1. MgCrV(PO4)2F2 (P-1): r2SCAN+U B/G 1.70, P-wave velocity V_P 7.42 km s⁻¹, transverse acoustic velocity 4.26 km s⁻¹, Debye velocity 4.73 km s⁻¹, T_Debye 622 K, amorphous limit of the lattice thermal conductivity 1.7 W m⁻¹ K⁻¹
2. LaTaN₂S (P4mm): DFT (r2SCAN) energy separation between the two highest valence bands 1.10 eV
3. ZrSnO₃ (R3̄): r2SCAN+rVV10 bulk modulus B 40 GPa
4. Zn₃FeB₆O₁₃ (Cm): r2SCAN+U calculated direct band gap 2.73 eV
5. VNi₁₂Al₃ (P4/mmm): DFT (r2SCAN) ρλ along the worst axis 39.7 ×10⁻¹⁶ Ω m², transport spin polarization 4 %
6. NiGe(BO₃)₂ (R3̄): hybrid DFT (HSE06) (remark: the magnetic order is undecided) maximum atomic magnetic moment μ_max 1.75 Bohr magnetons, saturation magnetization 0.27 T, energy of the lowest non-ferromagnetic order relative to the ferromagnetic state 0.0 meV per magnetic atom
7. monoclinic HfO₂, Sr_Hf: hybrid DFT (HSE06) net magnetic moment of the defect with charge -2 0 Bohr magnetons
8. MgZr₃ (Pmmn), (100)-oriented surface, 10.3 Å thin film: MS-B86bl calculated band gap 0.00 eV
9. RbTmMo2O8 (C2/c): r2SCAN shifted to the HSE06 gap long-wavelength limit of the optical refractive index n_∞ 2.16, high-frequency dielectric constant 4.67, index of refraction at 589 nm 2.23, long-wavelength birefringence 0.059, optical anisotropy Δn (589 nm) 0.064, constringence 24
10. Si (100) contacted by NbPtSi: DFT (r2SCAN) γ_int 0.65 J/m2
11. Mo₂Mn₃Co (R3̄m): DFT (r2SCAN) net spin moment 0.39 μB per atom
12. Sr₂Au₃Ga₂ (Cmcm): DFT (r2SCAN) atomic volume 23.3 Å³/atom
13. Rh₅In₂As (Pbam): DFT (r2SCAN) rhodium 4d density of states at the Fermi energy per eV per rhodium atom 1.07, indium 5s density of states at the Fermi energy per eV per indium atom 0.026, indium 5p density of states at the Fermi energy per eV per indium atom 0.077, arsenic 4s density of states at the Fermi energy per eV per arsenic atom 0.025, arsenic 4p density of states at the Fermi energy per eV per arsenic atom 0.15
14. CuTaO₃ (C2/m): DFT (r2SCAN) O rms displacement from equilibrium along a, ⟨u_a²⟩^(1/2), at 298 K 0.102 Å, u_rms(O) along b at 298 K 0.115 Å, root-mean-square displacement of oxygen along the c axis at 298 K 0.097 Å
15. Cu₅Ga₄ (P1̄): DFT (r2SCAN) atomic volume 13.1 Å³/atom
16. Ba₃(PSe₄)(PO₄) (P1̄): r2SCAN with spin–orbit coupling valence-band spin-splitting energy 0.00 meV, coefficient α of the SOC-induced valence-band spin splitting 0.00 eV Å, spin splitting of the conduction band 0.00 meV, spin-splitting parameter α of the conduction band 0.00 eV Å